Simulation summary

Calculations on the (0001) surface of NdBeSi [P63/mmc] with r2SCAN yield a surface energy of 1.7 J/m2.
With r2SCAN, we obtain for the (10-10) surface of ReSiB2P3 [P63mc] a surface energy of 2.2 J/m2.
Calculations on the (010) surface plane of In$_{3}$AlGa$_{2}$P$_{3}$As$_{3}$ [Cm, #8] (6.1 Å thick) with PET-OMAD-S (machine-learned potential) yield a surface energy of 0.6 J/m2.
With r2SCAN, we obtain for the (111) surface plane of CaRu$_{3}$C [Pm-3m, #221] a surface energy of 1.8 J/m2.
Calculations on the (001) surface plane of Ir$_{3}$Ga$_{2}$Sn$_{2}$ [I4/mmm, #139] with r2SCAN yield a surface energy of 0.1 J/m2.
With r2SCAN, we obtain for the (11-20) surface plane of delta-Pd$_{2}$Al$_{3}$ [P-3m1, #164] a surface energy of 1.5 J/m2.
Calculations on the (11-20) surface plane of silver tin diselenide [R-3m, #166] (4.1 Å thick) with PBE yield a surface energy of 0.3 J/m2.
With r2SCAN, we obtain for the (111) surface plane of Th$_{2}$Ru$_{3}$Ir$_{3}$B$_{4}$ [Cmmm, #65] a surface energy of 2.1 J/m2.
Calculations on the (100) surface plane of NiFe [C2/m, #12] (16.5 Å thick) with SevenNet-0 (machine-learned potential) yield a surface energy of 1.7 J/m2.
With r2SCAN+rVV10, we obtain for the (100) surface of La4Sn3Sb8 [C2/m] (another cut) a surface energy of 0.8 J/m2.
Calculations on the (010) surface of Ta2TiVC4 [C2/m] (7.7 Å film) with PET-OMAD-S (machine-learned potential) yield a surface energy of 3.6 J/m2.
Calculations on the (21-30) surface plane of β-germanium nitride with r2SCAN+rVV10 yield a surface energy of 2.2 J/m2.